## wurtzite AlN (P63mc), H on N's site
HSE results
(2+/0) level relative to the valence band maximum: 3.19 eV
(2+/0) level's depth below the conduction band minimum: 2.41 eV
(0/-) level relative to the valence band maximum: 4.85 eV
(0/-) level's depth below the conduction band minimum: 0.75 eV
(-/2-) level relative to the valence band maximum: 5.21 eV
(-/2-) level's depth below the conduction band minimum: 0.39 eV

## Sr₂TbAlSe₅ (Cmc2₁), vacancy on the Se sublattice, on the 4a site, fractional coordinates 0, 0.5, 0.91
DD-RSH-CAM results
remark: further charges may be stable; 4f levels left out
(2+/0) level relative to the valence band maximum: 1.70 eV
(2+/0) level's depth below the conduction band minimum: 1.19 eV